Computed values

cuprostibite (Cu2Sb) by r2SCAN → unit cell volume (6 atoms) 97.01 Å³
GaZn6Rh2 (space group C2/m, no. 12) by r2SCAN → volume of the conventional unit cell 247.3 Å³, number of formula units Z 2
Rb3NbO8 (space group I-42m, no. 121) by r2SCAN → unit cell volume 401.3 Å³, number of atoms in the cell 24
SnAlIn (space group P-3m1, no. 164) by r2SCAN → volume of the conventional unit cell 1691 Å³, number of formula units Z 24
K2SeS4 (space group P21212, no. 18) by rev-vdW-DF2 → cell volume V 445.6 Å³, number of atoms in the cell 14
ordered Mg0.25Cd0.75S (space group R3m, no. 160) by HSE06 → unit cell volume (hexagonal axes) 595.2 Å³, number of atoms in the cell 24
ordered Zr0.5Ti0.5MoC2 (space group C2/m, no. 12) by PET-OMat-S (machine-learned potential) → unit cell volume (16 atoms) 175.1 Å³
B32 GaLi by PET-OMAD-S (machine-learned potential) → cell volume 233.1 Å³, number of atoms in the cell 16
Ba3LaMo3O12 (space group R3c) by r²SCAN+U → volume of the unit cell (hexagonal axes) 2302 Å³, number of formula units Z 6
Al2Pt3La (space group P6/mmm, no. 191) by SG4 → conventional cell volume (Z = 1) 106.7 Å³, volume per atom 17.78 Å³
Cr2Nb (space group I41/amd, no. 141) by r2SCAN → cell volume V (Z = 4) 165.2 Å³
ordered Sr0.75Ca0.25O (space group Pm-3m, no. 221) by rigid-ion Morse (force field) → volume of the unit cell (8 atoms) 129.6 Å³
ordered Zr0.25Ti0.75N (space group R-3m, no. 166) by PET-MAD-S 1.6 (machine-learned potential) → cell volume (hexagonal axes, 24 atoms) 244.3 Å³, volume per atom 10.18 Å³
orthorhombic BaF2 (space group Pnma) by r2SCAN → unit-cell volume (Z = 4) 214.6 Å³, volume per atom 17.88 Å³
Ni2BaGeSi (space group I4mm, no. 107) by PBE → unit cell volume 202.8 Å³, number of formula units Z 2
InNi4Mn2Sb (space group R-3m, no. 166) by PET-OMat-S (machine-learned potential) → cell volume V (hexagonal axes) 331.3 Å³, number of atoms in the cell 24
Mn2CaC2 (space group Fddd, no. 70) by PET-OMat-S (machine-learned potential) → volume of the unit cell 467.0 Å³, number of formula units Z 8
InB2N2P (space group P3m1, no. 156) by PET-OMAD-S (machine-learned potential) → volume of the conventional unit cell (Z = 1) 65.74 Å³, volume per atom 10.96 Å³
Cu3Pt2Pd (space group P4/mmm, no. 123) by r2SCAN → cell volume V 80.46 Å³, number of formula units Z 1
NbTiSr2B8 (space group Immm, no. 71) by PET-OMat-S (machine-learned potential) → unit-cell volume (Z = 2) 266.0 Å³
MoHf5Si4 (space group P4/m, no. 83) by r2SCAN → volume of the unit cell 172.4 Å³, number of formula units Z 1
monoclinic Ga2S3 by r2SCAN → unit cell volume (20 atoms) 437.8 Å³
TlAsH2Cl8 (space group P-1, no. 2) by r²SCAN+rVV10 → volume of the conventional unit cell (Z = 1) 283.3 Å³
rock-salt LiCl by LDA → unit cell volume 122.3 Å³, number of formula units Z 4